DFT results

With r2SCAN, we obtain for orthorhombic Ta-V-W compound TaVW6 in Cmmm, orthorhombic an elastic stiffness C11 of 498 GPa, an elastic stiffness C12 of 187 GPa, an elastic stiffness C13 of 189 GPa, an elastic stiffness C22 of 456 GPa, an elastic stiffness C23 of 226 GPa and an elastic stiffness C33 of 454 GPa.